First-principles data

CaIrPtSi2 (space group #129) | DFT (r2SCAN) (remark: metallic, and in good metals electrons carry most of the heat) | K/G 2.33 | longitudinal sound velocity vL 5.05 km s⁻¹ | shear-wave speed cs 2.64 km s⁻¹ | vm 2.95 km s⁻¹ | θ_Debye 342 K | κ_min 0.87 W/m·K
Sr8O7 (space group Fm-3m) | DFT (r2SCAN) | bulk modulus B0 78 GPa
amorphous B0.52Si0.48O1.74 | r²SCAN+rVV10 (remark: a learned potential made the glass) | mean Born effective charge (BEC) on boron atoms 2.22 e | mean Born effective charge (BEC) on oxygen atoms -1.57 e | mean Born effective charge (BEC) on silicon atoms 3.26 e
Fe8SiO12 (space group #11) | r²SCAN+U | silicon electric field gradient (Vzz) 0.74 ×10²¹ V/m² | Si-site field-gradient asymmetry parameter 0.07
Be2Si2As3P (space group #5) | an optimally tuned hybrid (PBE-based, with a spin-orbit correction) | theoretical difference between the minimum direct gap and the fundamental gap with the optimally tuned hybrid functional 0.08 eV
bilayer VCl2 | r²SCAN+rVV10 (remark: this method failed a lab check: normal stiffness) | normal traction–separation stiffness 45.9 GPa/nm
RhCo3Al4 (space group #123) | DFT (r2SCAN) | lowest zone-centre optic mode frequency (negative when imaginary) 120.7 1/cm
NiNb2Te2O10 (space group P-1) | r²SCAN+U shifted to the HSE06 gap | n (λ = 589 nm, E at 34° to a) 2.17 | 589 nm refractive index for polarization 54° off the c-axis 2.29 | index of refraction at 589 nm along a principal axis tilted 42° from b 2.36
amorphous O-In-Ga-Zn (14.3 at.% In, 14.3 at.% Ga and 14.3 at.% Zn, balance O), As_Ga | hybrid DFT (HSE06) (remark: this method missed its lab check; a learned potential made the glass; only 3 of 6 sites gave a value) | standard deviation of the vertical -1 → 0 trap level above the valence band edge, taken over sites 0.12 eV
Co2Ni9As (space group P4/mmm), -2.4% biaxial strain in the (001) plane, other dimensions held | DFT (PBEsol) | density of states within about 0.4 eV of the Fermi energy 1.235 states/eV per atom | spin polarisation near the Fermi level -56.11 % | largest local magnetic moment (spin contribution) 1.636 μ_B | average in-plane stress (tensile positive) -13.65 GPa
RbKSeS (space group #156) | r²SCAN+rVV10 | rubidium electric field gradient (Vzz) -0.149 ×10²¹ V/m² | Rb-site field-gradient asymmetry parameter 0.00 | magnitude of CQ(Rb) 0.481 MHz | highest Rb NQR frequency 0.241 MHz | potassium electric field gradient (Vzz) 0.78 ×10²¹ V/m² | K-site field-gradient asymmetry parameter 0.00
Hf3TaPd2 (space group P4mm) | DFT (PBEsol) | lowest zone-centre optic mode frequency (negative when imaginary) 56.55 1/cm
HfTi5In4 (space group P4/mmm) | DFT (r2SCAN) | net magnetic moment μ 0.0 μ_B/atom
NiPtIrO6 (space group #163), at T = 600 K | r²SCAN+U | lattice component of thermal conductivity (κl) 6.4 W/m·K | phonon thermal conductivity of the isotopically pure crystal 6.4 W/m·K | lattice contribution to the thermal conductivity with 100 nm grains 5.0 W/m·K | lattice thermal diffusivity 1.8 mm²/s | CV per unit volume 3.53 MJ/(m³ K) | mode-heat-capacity-weighted average anharmonic linewidth as a percentage of frequency 2.0
junction between InAs0.75P0.25 and indium phosphide, pseudomorphic on InP(001) | HSE06 + spin-orbit coupling | conduction band offset ΔEc (positive if lower in InAs0.75P0.25) 0.352 eV | valence band offset ΔEv (positive if lower in InP) 0.462 eV | theoretical Eg(InAs0.75P0.25) 0.570 eV | theoretical Eg(InP) 1.384 eV
TiMn2Fe5 (space group I4/mmm), at 5 GPa | DFT-LDA (remark: doubtful) | mean atomic volume 10 Å3/atom
Ta3Sb2S6 (space group #193) | DFT (r2SCAN) | bare Drude plasma energy 2.53 eV | smallest principal value of unscreened ħω_p 2.33 eV | lowest bulk plasmon energy 20.46 eV | percentage of solar radiation absorbed by an opaque slab 62 % | daylight transmittance of a 10 nm film 38 % | hyperbolic spectral bandwidth Δ(ħω) 0.00 eV
B3 beryllium telluride (110) covered by orthorhombic KAs(001) | r²SCAN+rVV10 | interface separation energy 0.19 J/m^2 | minimum distance across the interface d_min 3.36 Å | interface dipole -1.42 eV
CdGa2SnAs4 (space group #121) | DFT (r2SCAN) | density 5.47 g/cc | energy above the lowest-energy combination of other phases 25 meV/atom | cohesive energy (E_coh) 2.99 eV/atom
AgScV2O7 (space group #5) | DFT (r2SCAN) | phonon cutoff frequency 983 1/cm | highest zone-centre LO frequency 971 1/cm | average phonon frequency 370 1/cm | Debye temperature from the mean phonon frequency 710 K | maximum phonon gap width Δω_max 157 1/cm | zero-point energy correction 68.9 meV/atom
Mn4Pd5Cu (space group Pmmm) | r²SCAN + spin-orbit coupling | magnetocrystalline anisotropy constant 0.56 MJ/m³ | magnetic anisotropy energy (MAE) 0.13 meV per magnetic atom
anti-bixbyite Mg3N2, n-type conduction | HSE06 + spin-orbit coupling | (S²σ/τ)_max at room temperature 1.9 ×10¹⁰ W/(m K² s) | (S²σ/τ)_max at T = 600 K 5.2 ×10¹⁰ W/(m K² s) | (S²σ/τ)_max at T = 900 K 9.4 ×10¹⁰ W/(m K² s)
Bi3AsSe3 (space group #11), Te_Se (site 1 of 3), 1 of 12 replaced | rSCAN (remark: doubtful: the cells may differ in a second way, such as a distortion that only some of them made, so their differences needn't come from the stated change) | theoretical maximum gap around the Fermi energy 0.713 eV | theoretical ε(lowest unoccupied) − ε(highest occupied) 0.713 eV
BaPt3P3 (space group #223) | DFT (r2SCAN) | bare Drude plasma energy 4.54 eV | lowest bulk plasmon energy 13.89 eV | −ε1/ε2 at 633 nm 0.19 | percentage of solar radiation absorbed by an opaque slab 38 % | daylight transmittance of a 10 nm film 25 % | average interband dielectric loss factor ε″ over the 800–2500 nm band 23